When Zn$_{2}$CuSr in R3m is calculated with DFT (r2SCAN), the bare plasma frequency ω$_{pl}$ is 5.88 eV, the v$_{F}$,rms is 8.44 ×10⁵ m/s, the ρλ is 13.0 ×10⁻¹⁶ Ω m², the minimum plasma energy ħω_p is 3.40 eV, the largest principal plasma frequency is 6.79 eV and the resistivity–mean free path product along the best axis is 10.2 ×10⁻¹⁶ Ω m².

We ran DFT (r2SCAN) on ZnPd$_{6}$Zr in P4/mmm and found that its bare plasma frequency ω$_{pl}$ is 4.08 eV, its v$_{F}$,rms is 3.75 ×10⁵ m/s, its ρλ is 13.6 ×10⁻¹⁶ Ω m², its minimum plasma energy ħω_p is 3.17 eV, its largest principal plasma frequency is 4.47 eV and its resistivity–mean free path product along the best axis is 12.2 ×10⁻¹⁶ Ω m².

We ran DFT (r2SCAN) on PuNi3-type Ir$_{3}$Nd and found that its bare plasma frequency ω$_{pl}$ is 2.99 eV, its v$_{F}$,rms is 2.74 ×10⁵ m/s, its ρλ is 16.3 ×10⁻¹⁶ Ω m², its minimum plasma energy ħω_p is 2.89 eV, its largest principal plasma frequency is 3.18 eV and its resistivity–mean free path product along the best axis is 15.7 ×10⁻¹⁶ Ω m².

We ran r²SCAN+rVV10 on GaAg$_{2}$BaSe$_{4}$ in I222 and found that its bare plasma frequency ω$_{pl}$ is 2.03 eV, its v$_{F}$,rms is 3.09 ×10⁵ m/s, its ρλ is 43.0 ×10⁻¹⁶ Ω m², its minimum plasma energy ħω_p is 1.81 eV, its largest principal plasma frequency is 2.22 eV and its resistivity–mean free path product along the best axis is 35.3 ×10⁻¹⁶ Ω m².

When Y2Au3Si2 in C2/m is calculated with DFT (r2SCAN), the bare plasma frequency ω$_{pl}$ is 3.41 eV, the v$_{F}$,rms is 5.52 ×10⁵ m/s, the ρλ is 23.9 ×10⁻¹⁶ Ω m², the minimum plasma energy ħω_p is 2.33 eV, the largest principal plasma frequency is 4.01 eV and the resistivity–mean free path product along the best axis is 17.1 ×10⁻¹⁶ Ω m².

We ran DFT (r2SCAN) on Al$_{2}$PdIr$_{2}$CrTi$_{2}$ in P$\bar{4}$m2 and found that its bare plasma frequency ω$_{pl}$ is 3.24 eV, its v$_{F}$,rms is 3.59 ×10⁵ m/s, its ρλ is 18.5 ×10⁻¹⁶ Ω m², its minimum plasma energy ħω_p is 3.17 eV, its largest principal plasma frequency is 3.38 eV and its resistivity–mean free path product along the best axis is 18.4 ×10⁻¹⁶ Ω m².

We ran r²SCAN+U on PuCm2O6 in P-3m1 and found that its bare plasma frequency ω$_{pl}$ is 1.20 eV, its v$_{F}$,rms is 1.51 ×10⁵ m/s, its ρλ is 55.2 ×10⁻¹⁶ Ω m², its minimum plasma energy ħω_p is 0.17 eV, its largest principal plasma frequency is 1.47 eV and its resistivity–mean free path product along the best axis is 37.2 ×10⁻¹⁶ Ω m².

We ran DFT (r2SCAN) on AlPd$_{2}$Y$_{6}$ in Immm and found that its bare plasma frequency ω$_{pl}$ is 1.56 eV, its v$_{F}$,rms is 1.90 ×10⁵ m/s, its ρλ is 42.0 ×10⁻¹⁶ Ω m², its minimum plasma energy ħω_p is 1.36 eV, its largest principal plasma frequency is 1.75 eV and its resistivity–mean free path product along the best axis is 34.1 ×10⁻¹⁶ Ω m².

When HgIrTi$_{6}$ in Pm$\bar{3}$ is calculated with DFT (r2SCAN), the bare plasma frequency ω$_{pl}$ is 2.15 eV, the v$_{F}$,rms is 2.00 ×10⁵ m/s and the ρλ is 22.9 ×10⁻¹⁶ Ω m².

When PdRh$_{2}$Si in P4/mmm is calculated with DFT (r2SCAN), the bare plasma frequency ω$_{pl}$ is 5.89 eV, the v$_{F}$,rms is 4.97 ×10⁵ m/s, the ρλ is 7.61 ×10⁻¹⁶ Ω m², the minimum plasma energy ħω_p is 3.65 eV, the largest principal plasma frequency is 6.73 eV and the resistivity–mean free path product along the best axis is 5.84 ×10⁻¹⁶ Ω m².

We ran DFT (r2SCAN) on Ga$_{3}$Cu$_{3}$Ti$_{2}$ in Pmmm and found that its bare plasma frequency ω$_{pl}$ is 3.77 eV, its v$_{F}$,rms is 3.58 ×10⁵ m/s, its ρλ is 13.4 ×10⁻¹⁶ Ω m², its minimum plasma energy ħω_p is 3.55 eV, its largest principal plasma frequency is 4.03 eV and its resistivity–mean free path product along the best axis is 12.3 ×10⁻¹⁶ Ω m².

When Ti$_{3}$RhSr$_{4}$O$_{12}$ in C2/m is calculated with DFT (r2SCAN), the bare plasma frequency ω$_{pl}$ is 1.12 eV, the v$_{F}$,rms is 1.33 ×10⁵ m/s, the ρλ is 64.3 ×10⁻¹⁶ Ω m², the minimum plasma energy ħω_p is 0.89 eV, the largest principal plasma frequency is 1.34 eV and the resistivity–mean free path product along the best axis is 43.3 ×10⁻¹⁶ Ω m².

We ran DFT (r2SCAN) on ordered LaCo$_{2}$Ge$_{0.5}$Si$_{1.5}$ in P4mm and found that its bare plasma frequency ω$_{pl}$ is 3.34 eV, its v$_{F}$,rms is 3.43 ×10⁵ m/s, its ρλ is 16.6 ×10⁻¹⁶ Ω m², its minimum plasma energy ħω_p is 3.07 eV, its largest principal plasma frequency is 3.82 eV and its resistivity–mean free path product along the best axis is 13.6 ×10⁻¹⁶ Ω m².

When SnAg$_{4}$Mg$_{2}$ in Immm is calculated with DFT (r2SCAN), the bare plasma frequency ω$_{pl}$ is 6.29 eV, the v$_{F}$,rms is 9.80 ×10⁵ m/s, the ρλ is 12.9 ×10⁻¹⁶ Ω m², the minimum plasma energy ħω_p is 5.78 eV, the largest principal plasma frequency is 6.54 eV and the resistivity–mean free path product along the best axis is 11.8 ×10⁻¹⁶ Ω m².

We ran DFT (r2SCAN) on NiHf$_{4}$Ge in I422 and found that its bare plasma frequency ω$_{pl}$ is 3.10 eV, its v$_{F}$,rms is 2.32 ×10⁵ m/s, its ρλ is 13.6 ×10⁻¹⁶ Ω m², its minimum plasma energy ħω_p is 2.60 eV, its largest principal plasma frequency is 3.91 eV and its resistivity–mean free path product along the best axis is 10.4 ×10⁻¹⁶ Ω m².

We ran DFT (r2SCAN) on CaCu5-type Ir$_{5}$Nd and found that its bare plasma frequency ω$_{pl}$ is 5.41 eV, its v$_{F}$,rms is 4.06 ×10⁵ m/s, its ρλ is 7.52 ×10⁻¹⁶ Ω m², its minimum plasma energy ħω_p is 4.85 eV, its largest principal plasma frequency is 6.38 eV and its resistivity–mean free path product along the best axis is 5.61 ×10⁻¹⁶ Ω m².

When Au$_{2}$AgNiBa$_{6}$ in R3 is calculated with DFT (r2SCAN), the bare plasma frequency ω$_{pl}$ is 1.80 eV, the v$_{F}$,rms is 2.84 ×10⁵ m/s, the ρλ is 46.3 ×10⁻¹⁶ Ω m², the minimum plasma energy ħω_p is 1.65 eV, the largest principal plasma frequency is 2.08 eV and the resistivity–mean free path product along the best axis is 38.9 ×10⁻¹⁶ Ω m².

We ran DFT (r2SCAN) on Sn$_{4}$PdIr$_{3}$Ca$_{2}$ in P$\bar{4}$m2 and found that its bare plasma frequency ω$_{pl}$ is 3.66 eV, its v$_{F}$,rms is 3.99 ×10⁵ m/s, its ρλ is 15.9 ×10⁻¹⁶ Ω m², its minimum plasma energy ħω_p is 2.30 eV, its largest principal plasma frequency is 4.18 eV and its resistivity–mean free path product along the best axis is 12.5 ×10⁻¹⁶ Ω m².

When GaCu$_{15}$ in P4/mmm is calculated with DFT (r2SCAN), the bare plasma frequency ω$_{pl}$ is 7.83 eV, the v$_{F}$,rms is 9.73 ×10⁵ m/s, the ρλ is 8.08 ×10⁻¹⁶ Ω m², the minimum plasma energy ħω_p is 7.79 eV, the largest principal plasma frequency is 7.85 eV and the resistivity–mean free path product along the best axis is 7.91 ×10⁻¹⁶ Ω m².

We ran DFT (r2SCAN) on PdRh$_{4}$La$_{2}$Sb$_{3}$ in P$\bar{4}$m2 and found that its bare plasma frequency ω$_{pl}$ is 2.82 eV, its v$_{F}$,rms is 3.47 ×10⁵ m/s, its ρλ is 23.9 ×10⁻¹⁶ Ω m², its minimum plasma energy ħω_p is 1.88 eV, its largest principal plasma frequency is 3.18 eV and its resistivity–mean free path product along the best axis is 18.8 ×10⁻¹⁶ Ω m².

We ran DFT (r2SCAN) on In$_{4}$Rh$_{2}$YSr in Amm2 and found that its bare plasma frequency ω$_{pl}$ is 4.04 eV, its v$_{F}$,rms is 5.37 ×10⁵ m/s, its ρλ is 17.0 ×10⁻¹⁶ Ω m², its minimum plasma energy ħω_p is 3.78 eV, its largest principal plasma frequency is 4.33 eV and its resistivity–mean free path product along the best axis is 14.8 ×10⁻¹⁶ Ω m².

When Pd$_{3}$TaRb$_{2}$S$_{6}$ in Fmmm is calculated with DFT (r2SCAN), the bare plasma frequency ω$_{pl}$ is 1.65 eV, the v$_{F}$,rms is 2.33 ×10⁵ m/s, the ρλ is 47.4 ×10⁻¹⁶ Ω m², the minimum plasma energy ħω_p is 0.61 eV, the largest principal plasma frequency is 2.22 eV and the resistivity–mean free path product along the best axis is 27.5 ×10⁻¹⁶ Ω m².

We ran DFT (r2SCAN) on Ag$_{2}$Ti in P4/nmm and found that its bare plasma frequency ω$_{pl}$ is 4.94 eV, its v$_{F}$,rms is 5.40 ×10⁵ m/s, its ρλ is 13.2 ×10⁻¹⁶ Ω m², its minimum plasma energy ħω_p is 4.49 eV, its largest principal plasma frequency is 5.14 eV and its resistivity–mean free path product along the best axis is 12.8 ×10⁻¹⁶ Ω m².

We ran DFT (r2SCAN) on ThMn12-type ZrFe12 in I4/mmm and found that its bare plasma frequency ω$_{pl}$ is 3.82 eV, its v$_{F}$,rms is 3.58 ×10⁵ m/s, its ρλ is 15.6 ×10⁻¹⁶ Ω m², its minimum plasma energy ħω_p is 3.69 eV, its largest principal plasma frequency is 4.06 eV and its resistivity–mean free path product along the best axis is 12.9 ×10⁻¹⁶ Ω m².